Crystal & Symmetry & Case & Method & Remark & Result \\
\hline
ZrNbP & Pnma & - & r2SCAN & - & N_4d(E$_{F}$) of Zr in states/(eV·Zr atom) 0.58; N_4d(E$_{F}$) of Nb in states/(eV·Nb atom) 0.57; N_3p(E$_{F}$) of P in states/(eV·P atom) 0.086 \\
Y2ScCBi & P4/mmm & - & r2SCAN & - & reflectivity for light of wavelength 450 nm 33 %; reflectivity for light of wavelength 550 nm 33 %; reflectivity for light of wavelength 633 nm 38 %; reflectivity for light of wavelength 650 nm 41 % \\
Sc2O3 & Pbca & +2.4% biaxial strain in the (100) plane & HSE06 & - & longest O bond length in the first coordination shell 2.269 Å; lattice strain perpendicular to the (100) planes -1.803 % \\
Ag$_{2}$BiO$_{3}$ & Pnn2 & electron transport & HSE06 + spin-orbit coupling & - & 600 K Seebeck coefficient when doped to 1e+18 carriers per cubic centimeter -714 μV K⁻¹; 600 K Seebeck coefficient when doped to 1e+19 carriers per cubic centimeter -516 μV K⁻¹; 600 K Seebeck coefficient when doped to 1e+20 carriers per cubic centimeter -318 μV K⁻¹; 600 K Seebeck coefficient when doped to 1e+21 carriers per cubic centimeter -125 μV K⁻¹ \\
Rb3AgCu2F9 & P-3m1 & - & r2SCAN & - & E$_{hull}$ 18 meV atom⁻¹; crystal binding energy relative to isolated atoms 3.67 eV/atom; crystallographic density D$_{x}$ 5.03 g/cm^3 \\
V2O3(OH) & Pm & - & r²SCAN+U shifted to the HSE06 gap & - & refractive index (589 nm, 35° from c) 3.30; refractive index along the b axis at 589 nm 3.68; RI at 589 nm (vibration direction 38° from a) 3.87 \\
LaAlSi & P-6m2 & - & r2SCAN & - & NN Al–Si separation 2.45 Å; NN La–Al separation 3.31 Å \\
CsLi2(OH)3 & P21/m & electrons & r²SCAN + spin-orbit coupling & - & 600 K Seebeck coefficient when doped to 1e+18 carriers per cubic centimeter -498 μV K⁻¹; 600 K Seebeck coefficient when doped to 1e+19 carriers per cubic centimeter -303 μV K⁻¹; 600 K Seebeck coefficient when doped to 1e+20 carriers per cubic centimeter -128 μV K⁻¹ \\
IrSi$_{3}$P$_{2}$ & P1 & - & r2SCAN & signs depend on the cell's orientation & Pockels tensor component r$_{43}$ -0.14 pm/V; Pockels tensor component r$_{51}$ -0.11 pm/V; Pockels tensor component r$_{32}$ -0.10 pm/V; Pockels tensor component r$_{42}$ -0.09 pm/V; Pockels tensor component r$_{13}$ 0.06 pm/V; Pockels tensor component r$_{23}$ 0.04 pm/V \\
KAl$_{23}$O$_{34}$ & Amm2 & - & HSE06 & - & calculated band gap 3.2 eV \\
ZnP$_{4}$ & P4$_{1}$2$_{1}$2 & electron transport & r²SCAN + spin-orbit coupling & The undoped crystal's own electrons and holes change the coefficient by 10 μV/K or more up to 10¹⁸ per cm³ at 900 K, and the second set's often at heavier doping and lower temperature too. Those values hang on the gap, and on giving electrons and holes the same relaxation time. r2SCAN usually makes a gap too narrow. HSE06 gives these bands a gap of 1.55 eV & 900 K Seebeck coefficient when doped to 1e+18 carriers per cubic centimeter -446 μV K⁻¹; 900 K Seebeck coefficient when doped to 1e+19 carriers per cubic centimeter -561 μV K⁻¹; 900 K Seebeck coefficient when doped to 1e+20 carriers per cubic centimeter -370 μV K⁻¹; 900 K Seebeck coefficient when doped to 1e+21 carriers per cubic centimeter -180 μV K⁻¹ \\
RbCrSe2 & R3m & - & r2SCAN & - & largest on-site spin moment 3.211 Bohr magnetons \\
MgHgZn$_{2}$Se$_{4}$ & I$\bar{4}$ & - & HSE06+D3 & - & calculated minimum direct energy gap 2.01 eV; calculated band gap in the presence of spin-orbit coupling 1.88 eV; crystallographic density D$_{x}$ 5.74 g/cm^3; E$_{hull}$ (compound itself excluded from the hull) 31 meV atom⁻¹ \\
SrAg4P2 & R-3m & - & r2SCAN & - & bulk modulus B 72 GPa \\
Ti$_{6}$PdAs$_{2}$ & P$\bar{6}$2m & - & r2SCAN & - & As 4p orbital occupancy per atom 3.9; As 4p-band center vs. E$_{F}$ (occupied states) -4.14 eV \\
ZrZn7 & Fm-3m & - & HSE06 & - & lowest optical phonon frequency at Γ (imaginary shown as negative) 27.95 1/cm \\
MoBr3 & P63/mcm & - & r²SCAN+U+rVV10 and HSE06 & - & position of the strongest infrared absorption band 208 1/cm; IR intensity of the most intense mode 203 km/mol; combined IR intensity of all vibrational modes 309 km/mol; ω$_{LO}$,max 263 1/cm \\
C20Cl14N4 & P-1 & at 3 GPa & HSE06+D3(BJ) & - & calculated direct gap E$_{g}$,dir 1.963 eV; hole eff. mass (directional harmonic avg.) 3.092 m_0 \\
Li$_{2}$ThGeSe$_{3}$S & Pm & - & PBEsol & - & hole eff. mass (directional harmonic avg.) 0.433 m_0; arithmetic mean of the Voigt and Reuss shear moduli 22.98 GPa; Young's modulus (Voigt–Reuss–Hill average) 58.52 GPa; highest Γ-point phonon frequency of the simulation cell 269.9 1/cm; Poisson's ratio from the Hill-averaged bulk and shear moduli 0.273; aggregate compressional wave velocity V$_{P}$ 3.649 km s⁻¹ \\
film of Cs$_{2}$PtC$_{2}$(10$\bar{1}$0) on ZnSe(110) & - & - & r²SCAN+rVV10 with HSE06 band edges & - & valence-band edge of the film above that of the substrate 2.83 eV; conduction-band edge of the film above that of the substrate 2.00 eV \\
SrYMg$_{4}$Pt$_{2}$ & Amm2 & +2% axial strain along [100] at fixed cross-section & r2SCAN & - & density of states within about 0.2 eV of the Fermi energy 0.541 states/eV per atom; strain energy per atom 2.551 meV atom⁻¹; uniaxial normal stress (compression negative) 1.718 GPa \\
Fd-3m HfW2(110) on F-43m ZnS(110) & - & - & r²SCAN+rVV10 with HSE06 band edges & this method failed a lab check: a barrier's change between two metals on one substrate & barrier height Φ$_{Bn}$ 0.81 eV; barrier height Φ$_{Bp}$ 2.59 eV \\
Ba$_{3}$Nb$_{0.5}$As$_{1.5}$O$_{8}$ & R$\bar{3}$m & random mixed crystal & r2SCAN & - & cell volume per atom 16 A^3/atom \\
La(111) on VB(101) (CrB structure) & - & - & r²SCAN+rVV10 & - & work of interfacial separation per unit area 2.90 J/m2; work of adhesion (limited to the metal's work of cohesion) 1.70 J/m2; contact angle 0 °; interfacial separation 2.08 Å \\
Ce2H2ICl3 & P3m1 & - & r²SCAN+rVV10 & - & fully spin-polarised energy range at the top of the valence band 1.72 eV; opposite-spin conduction band edge above the CBM 0.83 eV \\
CaMgAsI & R$\bar{3}$m & - & DD-RSH-CAM & - & calculated band gap 3.4 eV \\
perovskite-type SmRh$_{3}$B & - & - & r2SCAN & - & imaginary dielectric function ε$_{2}$ (interband only) at 3 eV 15; imaginary dielectric function ε$_{2}$ (interband only) at 5 eV 9.7 \\
AgZnAl & P3m1 & - & r2SCAN & - & wavelength of the reflectance dip 470 nm; reflectance at the dip minimum 75 % \\
C8H5ClO3 & P21/c & - & r²SCAN+rVV10 & - & E$_{hull}$ 283 meV atom⁻¹; crystal binding energy relative to isolated atoms 5.21 eV/atom; crystallographic density D$_{x}$ 1.77 g/cm^3 \\
wurtzite ZnSe & - & under biaxial strain of -4.5% in the (10$\bar{1}$0) plane & Stillinger-Weber (force field) & - & strain energy per atom 34.55 meV atom⁻¹; average in-plane stress (tensile positive) -6.174 GPa \\
HgMg$_{7}$S$_{6}$Se$_{2}$ & P3m1 & - & r²SCANh & - & calculated band gap 2.4 eV \\
Li2Pt(OH)6 & P21/c & - & r2SCAN & - & electron effective mass 1.90 m_0 \\